Computed values

Formula & Symmetry & Case & Method & Remark & Result & experimental value \\
\hline
purple gold (AuAl$_2$) & - & - & r2SCAN meta-GGA & metallic, and in good metals electrons carry most of the heat & electron thermal conductivity k$_e$ at 300 K (WF law) 120 W m⁻¹ K⁻¹; bulk-to-shear modulus ratio 2.80; longitudinal speed of sound 4.79 km s⁻¹; v$_t$ 2.36 km s⁻¹; mean acoustic wave velocity 2.65 km s⁻¹; θ$_{Debye}$ 300 K; κ$_L$,min 0.77 W m⁻¹ K⁻¹ & Debye temperature 297 K (CaF2 type, calorimetric, from 1.4-4.2 K heat capacity, low-temperature calorimetry) \\
lacroixite (NaAl(PO$_4$)F) & - & - & r2SCAN shifted to the HSE06 gap & - & n(589 nm) nearly ⊥ bc 1.57; index of refraction at 589 nm for light polarized 6° from the c-axis 1.57; n$_b$(589 nm) 1.58 & - \\
tetragonal Ag1 I2 Rb1(100) slab & I-4m2, #119 & film thickness 9.0 Å & HSE06 hybrid DFT & - & surface IP 5.99 eV & - \\
Tl2MnNp2Se6 & C2/m & - & r2SCAN+rVV10 & - & per-atom electron population of the occupied Np(5f) states 3.9; barycentre of the filled part of the Np 5f band referenced to the valence band edge E$_v$ -1.10 eV; per-atom electron population of the occupied Se(4p) states 4.5; barycentre of the filled part of the Se 4p band referenced to the valence band edge E$_v$ -2.27 eV & - \\